Calculated properties

Compound & Symmetry & Method & Result \\
\hline
2H-LiNbS2 & P63/mmc & MACE-MPA-0+D3(BJ) (machine-learned potential) & unit cell volume (Z = 2) 122.7 Å³ \\
BaY2Pt9 & R-3m & r²SCAN & unit cell volume (hexagonal axes) 681.5 Å³; number of atoms in the cell 36 \\
3C-silicon carbide & F-43m, #216 & GGA-PBEsol & volume of the unit cell 82.83 Å³; number of formula units Z 4 \\
lithium indium aluminum sulfide Li2InAlS4 & I-4, #82 & r²SCAN+rVV10 & volume of the unit cell 335.7 Å³; number of atoms in the cell 16 \\
copper zinc zirconium selenide Cu2ZnZrSe4 & Fmm2, #42 & r²SCAN & unit cell volume (32 atoms) 739.4 Å³ \\
rubidium lanthanum sulfide RbLaS2 & R-3m, #166 & DFT-LDA & volume of the unit cell (hexagonal axes) 345.4 Å³; number of atoms in the cell 12; volume per atom 28.78 Å³ \\
La4Al3PtGe4 & C2 & PET-OMAD-S (machine-learned potential) & unit cell volume (24 atoms) 548.6 Å³ \\
Cd5Se4Te & I4/mmm, #139 & PET-MAD-S 1.6 (machine-learned potential) & unit cell volume 481.6 Å³; number of formula units Z 2 \\
intermetallic Ca2Cu3 & Cmce, #64 & r²SCAN & volume of the unit cell (Z = 4) 395.8 Å³ \\
potassium indium telluride K3In2Te4 & Pnnm, #58 & r²SCAN & unit cell volume 705.2 Å³; number of formula units Z 2 \\
bismuth nickelate (BiNiO3) & Pnma, #62 & r²SCAN+U & cell volume V 983.2 Å³; number of atoms in the cell 80 \\
intermetallic WTa5Ag2 & P-4m2, #115 & DFT-LDA & conventional cell volume (Z = 1) 133.4 Å³; volume per atom 16.68 Å³ \\